First-principles data

Formula; Functional; Remark; Result; observed
In0.5625Ga0.4375As/In0.6875Al0.1875Ga0.125As on In0.625Al0.375As(001); HSE06 + spin-orbit coupling; -; "electron barrier from the first layer into the second layer 0.135 eV; hole barrier from the first layer into the second layer 0.106 eV; calculated band gap E_g of the first layer 0.540 eV; calculated band gap E_g of the second layer 0.781 eV"; -
junction between InP and InₓGa₁₋ₓAs (x = 0.4375) on a (001) InP substrate; HSE06 + spin-orbit coupling; -; "electron barrier from the first layer into the second layer -0.303 eV; hole barrier from the first layer into the second layer -0.454 eV; calculated band gap E_g of the first layer 1.38 eV; calculated band gap E_g of the second layer 0.627 eV"; -
Al0.75Ga0.25N/AlN on GaN(0001); HSE06 + spin-orbit coupling; -; "electron barrier from the first layer into the second layer 0.448 eV; calculated band gap E_g of the first layer 4.544 eV; calculated band gap E_g of the second layer 5.080 eV"; -
junction between ZnSe₁₋ₓTeₓ (x = 0.0625) and Si₁₋ₓGeₓ (x = 0.875) on a (110) GaAs substrate; HSE06 + spin-orbit coupling; this method failed a lab check: barrier for electrons; electron barrier from the first layer into the second layer -0.088 eV; -
Zn0.3125Cd0.6875Se/Zn0.125Mg0.875Se on Zn0.375Cd0.625Se(001); HSE06 + spin-orbit coupling; -; "electron barrier from the first layer into the second layer 0.943 eV; hole barrier from the first layer into the second layer 0.748 eV; calculated band gap E_g of the first layer 1.57 eV; calculated band gap E_g of the second layer 3.26 eV"; -
junction between β-Ga₂O₃ and β-AlₓIn₁₋ₓGaO₃ (x = 0.75) on a (001) β-Ga₂O₃ substrate; a dielectric-dependent hybrid + spin-orbit coupling; -; "electron barrier from the first layer into the second layer 0.443 eV; calculated band gap E_g of the first layer 5.04 eV; calculated band gap E_g of the second layer 5.50 eV"; -
junction between Zn₀.₁₂₅Cd₀.₆₈₇₅Mg₀.₁₈₇₅S and ZnSe₁₋ₓTeₓ (x = 0.75) on a (001) InP substrate; HSE06 + spin-orbit coupling; -; "electron barrier from the first layer into the second layer 0.813 eV; hole barrier from the first layer into the second layer -1.415 eV; calculated band gap E_g of the first layer 2.465 eV; calculated band gap E_g of the second layer 1.864 eV"; -
junction between Hg₀.₁₈₇₅Zn₀.₈₁₂₅S₀.₄₃₇₅Se₀.₅₆₂₅ and Zn₀.₁₈₇₅Mg₀.₈₁₂₅S₀.₈₇₅Se₀.₁₂₅ on a (110) GaAs substrate; HSE06 + spin-orbit coupling; -; "electron barrier from the first layer into the second layer 0.874 eV; hole barrier from the first layer into the second layer 1.114 eV; calculated band gap E_g of the first layer 1.951 eV; calculated band gap E_g of the second layer 3.939 eV"; -
junction between β-AlInₓGa₁₋ₓO₃ (x = 0.25) and β-Al₀.₂₅In₀.₂₅Ga₁.₅O₃ on a (010) β-Al₀.₂₅In₀.₂₅Ga₁.₅O₃ substrate; a dielectric-dependent hybrid + spin-orbit coupling; -; "electron barrier from the first layer into the second layer -0.603 eV; calculated band gap E_g of the first layer 5.631 eV; calculated band gap E_g of the second layer 4.944 eV"; -
In0.1875Al0.8125P/In0.75Al0.25P on GaAs(001); HSE06 + spin-orbit coupling; -; "electron barrier from the first layer into the second layer 0.281 eV; hole barrier from the first layer into the second layer -0.318 eV; calculated band gap E_g of the first layer 2.039 eV; calculated band gap E_g of the second layer 2.002 eV"; -
junction between Si₀.₈₄₃₇₅Ge₀.₀₆₂₅Sn₀.₀₉₃₇₅ and Si on a (001) Si substrate; HSE06 + spin-orbit coupling; -; "electron barrier from the first layer into the second layer 0.022 eV; hole barrier from the first layer into the second layer 0.455 eV; calculated band gap E_g of the first layer 0.645 eV; calculated band gap E_g of the second layer 1.123 eV"; -
junction between InₓGa₁₋ₓAs (x = 0.75) and InₓAl₁₋ₓSb (x = 0.0625) on a (001) GaSb substrate; HSE06 + spin-orbit coupling; -; "electron barrier from the first layer into the second layer 1.381 eV; hole barrier from the first layer into the second layer -0.172 eV; calculated band gap E_g of the first layer 0.194 eV; calculated band gap E_g of the second layer 1.402 eV"; -
junction between β-(AlₓGa₁₋ₓ)₂O₃ (x = 0.75) and β-(AlₓGa₁₋ₓ)₂O₃ (x = 0.625) on a (010) β-Al₁.₂₅Ga₀.₇₅O₃ substrate; a dielectric-dependent hybrid + spin-orbit coupling; -; "electron barrier from the first layer into the second layer -0.188 eV; calculated band gap E_g of the first layer 7.003 eV; calculated band gap E_g of the second layer 6.737 eV"; -
junction between In₀.₁₈₇₅Al₀.₆₂₅Ga₀.₁₈₇₅As₀.₅P₀.₅ and Ge on a (110) Ge substrate; HSE06 + spin-orbit coupling; this method failed a lab check: barrier for electrons; electron barrier from the first layer into the second layer -0.082 eV; -
junction between HgₓMg₁₋ₓTe (x = 0.6875) and Hg₀.₃₇₅Cd₀.₆₂₅Se₀.₆₂₅Te₀.₃₇₅ on a (001) CdTe substrate; HSE06 + spin-orbit coupling; -; "electron barrier from the first layer into the second layer -0.264 eV; hole barrier from the first layer into the second layer 0.132 eV; calculated band gap E_g of the first layer 0.524 eV; calculated band gap E_g of the second layer 0.393 eV"; -
junction between GaAs₁₋ₓPₓ (x = 0.625) and AlP on a (001) In₀.₀₆₂₅Al₀.₉₃₇₅P substrate; HSE06 + spin-orbit coupling; -; "electron barrier from the first layer into the second layer -0.650 eV; hole barrier from the first layer into the second layer 0.848 eV; calculated band gap E_g of the first layer 2.005 eV; calculated band gap E_g of the second layer 2.204 eV"; -
Si/Ge on Si0.25Ge0.75(001); HSE06 + spin-orbit coupling; -; "electron barrier from the first layer into the second layer 0.727 eV; hole barrier from the first layer into the second layer -0.651 eV; calculated band gap E_g of the first layer 0.627 eV; calculated band gap E_g of the second layer 0.704 eV"; "the interface of Ge with Si (amorphous): conduction band offset = 0.5 eV (Si's edge is the higher, film, a-Si/a-Ge, from optical gaps and measured zero valence offset); the interface of Si with Ge: valence band offset = 0.81 eV (Ge's edge is the higher, strained Ge on (001) Si)"